Calculated properties

Task: estimate the r2SCAN+U, Reuss's bound at 300 K result for LiCuO₂ in I4₁/amd.
Answer: B_Reuss at 300 K at the r2SCAN+U level 122.6 GPa

Q: What does r2SCAN+U, Reuss's bound at 300 K give for ZnNi₉O₁₀ in P1̄?
A: The B_Reuss at 300 K at the r2SCAN+U level is 200.5 GPa.